Calculated properties

| Crystal | Symmetry | Theory | Remark | Result |
|---|---|---|---|---|
| glassy Mo59Nb25Ti16 | - | DFT (r2SCAN) | a learned potential made the glass; some cells are partly ordered | D(EF) 0.92 per eV per atom; Sommerfeld constant from the bare density of states 2.6 ×10⁻⁴ k_B/K per atom |
| Tl2Ra2Ca2Cu3O10 | Imm2 | r²SCAN+U | - | total DOS at the Fermi energy 0.03 per eV per atom; band value of the electronic specific heat coefficient 1.5 mJ/(mol K²); theoretical density 7.71 g/cc; formation energy per atom including spin-orbit coupling -1.777 eV/atom; Fermi-level density of states g(EF) in the presence of SOC 0.03 per eV per atom |
| AgNiPdO4 | Imma | r²SCAN+U | - | total DOS at the Fermi energy 0.16 per eV per atom; band value of the electronic specific heat coefficient 2.59 mJ/(mol K²); theoretical density 6.86 g/cc |
| BaSr2Ca | P2/m | DFT (r2SCAN) | - | total DOS at the Fermi energy 0.81 per eV per atom; band value of the electronic specific heat coefficient 7.60 mJ/(mol K²); theoretical density 2.64 g/cc |
| glassy Zr78Si22 | - | DFT (r2SCAN) | a learned potential made the glass | D(EF) 0.91 per eV per atom; Sommerfeld constant from the bare density of states 2.6 ×10⁻⁴ k_B/K per atom |
| Ni48B29P23 glass | - | DFT (r2SCAN) | a learned potential made the glass | D(EF) 0.37 per eV per atom; Sommerfeld constant from the bare density of states 1.06 ×10⁻⁴ k_B/K per atom |